Computed values

NaIn2AlF6 (Fm-3m) / r2SCAN meta-GGA / energy above the convex hull: 49 meV/atom / cohesive energy per atom: 4.34 eV atom⁻¹ / mass density: 4.57 g/cc
PtScTaO6 (P42nm), at 300 K / r2SCAN meta-GGA / median mean free path of heat carriers: 110 nm / median group speed of heat-conducting phonon modes: 3.1 km s⁻¹ / median phonon lifetime (heat-carrying modes): 26 ps
CN (Pnnm) / r2SCAN meta-GGA / electron density-of-states effective mass: 3.1 mₑ / effective density of states for electrons at T = 300 K: 1.3e+20 per cm³ / splitting between the lowest and second-lowest conduction bands: 0.00 eV / hole effective mass: 0.62 mₑ / density-of-states mass md* for holes: 0.72 mₑ / valence-band effective DOS at 300 K: 1.5e+19 per cm³
FeF3 (Fd-3m) / r2SCAN + SOC / magnetocrystalline anisotropy K: 0.096 MJ/m³ / magnetic anisotropy energy (MAE): 0.042 meV per magnetic atom
AlGaV2O8 (Cm) / DD-r2SCANH+SOC / computed electronic band gap: 4.32 eV
YNi2Ga3 (P6/mmm) / r2SCAN meta-GGA / free-carrier plasma energy without interband screening: 3.14 eV / minimum unscreened ħω_p over polarizations: 2.32 eV / energy of the lowest plasmon mode: 15.40 eV / plasmonic quality factor −ε1/ε2 at 633 nm: 0.29 / fraction of incident sunlight absorbed by an opaque specimen: 40 % / daylight transmittance of a 10 nm film: 29 %
Li2MgRuO4 (P2/m), Ru-99 Mossbauer data / r2SCAN meta-GGA / isomeric shift of ruthenium referred to Ru metal: -0.25 mm/s / electric quadrupole interaction parameter eQV_zz for ruthenium: 0.78 mm/s / Vzz at the Ru nucleus: 10.1 ×10²¹ V/m² / Ru quadrupolar asymmetry parameter ηQ: 0.13
CoNi4Cu3 (P2/m), +2% biaxial strain in the (001) plane / HISS / computed electronic band gap: 0.00 eV
YPd4P2 (P42/mnm), neutral P vacancy, 28-atom cell / r2SCAN meta-GGA / average outward relaxation of the first-neighbor shell around the defect: 0.031 Å / displacement d_max of the most displaced host atom: 0.263 Å
Hf2Si3C5 (Imm2) / rVV10+SOC (remark: doubtful: it includes the strain energy of another functional's geometry) / formation energy: -0.11 eV atom⁻¹
I41/amd Sn(110) on Pa-3 PdAs2(110) / r2SCAN+rVV10 / interfacial work of separation: 1.53 J/m^2 / shortest film–substrate distance: 2.67 Å / work function difference (Sn minus PdAs2): -0.260 eV
ordered Cs3TeSe0.5S0.5 (P3), on the lattice of Fr6Te2SeS / DD-RSH-CAM / computed smallest direct gap: 3.878 eV
Hf2Ni2Si3 (Cmcm) / r2SCAN meta-GGA / ρλ along the worst axis: 53.6 ×10⁻¹⁶ Ω m²
Ba2Pt3Ge5 (Ibam) / r2SCAN meta-GGA / computed Eg (with SOC): 0.00 eV
BeZnGe2As4 (I-4), negative charge carriers (e⁻) / HSE06 + SOC / peak relaxation-time-normalized power factor at 300 K: 16 ×10¹⁰ W/(m K² s) / peak relaxation-time-normalized power factor at 600 K: 55 ×10¹⁰ W/(m K² s) / peak relaxation-time-normalized power factor at 900 K: 100 ×10¹⁰ W/(m K² s)
KGdFeO3 (Cmcm) / r2SCAN+U / energy above the convex hull: 166 meV/atom / mass density: 4.81 g/cc
Sr3As4 (Fdd2) / r2SCAN meta-GGA / refractive index na (E ∥ a): 3.419 / refractive index for light polarized along the b axis: 2.997 / index of refraction for c-polarized light: 2.903
ScPdAs (P63mc) / r2SCAN meta-GGA / formation energy: -1.14 eV atom⁻¹
HfSnPtS6 (P312), two-dimensional (2D) nanosheet, 2 layers / r2SCAN+rVV10 / cleavage energy: 0.27 J/m^2
Ti5CN4 (R-3m), (10-110) surface / the study of adsorption in HSE06 (starting from r2SCAN's structures) / HSE06 adsorption energy of H: 0.17 eV
Zr6In2N (P4/mmm), +1% uniaxial strain along [110] / BEEF-vdW / near-Fermi-level density of states (DOS, window half-width ≈ 0.2 eV): 1.025 states/eV per atom
FeP3 (P-1) / r2SCAN meta-GGA / mean Bader basin volume V_Bader of Fe: 10.0 Å3 / mean Bader basin volume V_Bader of P: 15.0 Å3
Cs2NaCo(CN)6 (P21/c) / r2SCAN meta-GGA / effective mass of electrons at an angle of 16° to the crystallographic a axis: 30 mₑ / effective electron mass in the b direction: 30 mₑ / electron effective mass in a direction tilted 16 degrees from the perpendicular to the ab plane: 39 mₑ
AgFePt2O6 (C2/m) / r2SCAN+U / average volume per atom: 14.5 A^3/atom
RbBi2CuBr8 (P-1) / r2SCAN+rVV10 / energy above the convex hull: 70 meV/atom / cohesive energy per atom: 2.71 eV atom⁻¹ / mass density: 4.79 g/cc / energy of formation including the spin-orbit interaction: -0.824 eV atom⁻¹
GaP0.4375As0.5625/Ga0.1875Al0.8125P grown on GaP(001) / HSE06 + SOC / conduction band offset ΔEc (positive if lower in GaP0.4375As0.5625): -0.485 eV / valence band offset ΔEv (positive if lower in Ga0.1875Al0.8125P): 0.930 eV / computed energy gap of GaP0.4375As0.5625: 1.764 eV / computed energy gap of Ga0.1875Al0.8125P: 2.208 eV
La2ScAu4Al3 (P-4m2) / r2SCAN meta-GGA / electronic density of states N(EF) with SO coupling: 0.60 per eV per atom
ordered GaP0.25As0.25Sb0.5 (P-4m2) / GGA-PBEsol (remark: without LO-TO splitting) / top zone-centre optical mode: 321 cm⁻¹
Bi2TeS2 (R3m), p-type carriers / r2SCAN + SOC (remark: The undoped crystal's own electrons and holes change the coefficient by 10 μV/K or more up to 10¹⁸ per cm³ at 300 K, up to 10¹⁹ at 600 K and up to 10²⁰ at 900 K, and the second set's often at heavier doping and lower temperature too. Those values, of which some even have their sign reversed, hang on the gap, and on giving electrons and holes the same relaxation time. r2SCAN usually makes a gap too narrow. HSE06 gives these bands a gap of 0.31 eV) / Seebeck coefficient at 600 K and a carrier concentration of 1e+19 cm⁻³: 247 μV/K / Seebeck coefficient at 600 K and a carrier concentration of 1e+20 cm⁻³: 247 μV/K / Seebeck coefficient at 600 K and a carrier concentration of 1e+21 cm⁻³: 112 μV/K
PbAcO (P4/nmm) / r2SCAN+rVV10 / computed electronic band gap: 0.00 eV
Y2MgS4 (Cmc21) / r2SCAN meta-GGA / conduction-band effective mass along a: 0.33 mₑ / effective electron mass in the b direction: 0.66 mₑ / electron effective mass along [001]: 0.87 mₑ
Zn8Si18O41(BO3)2 (C2) / r2SCAN meta-GGA / formation energy: -2.68 eV atom⁻¹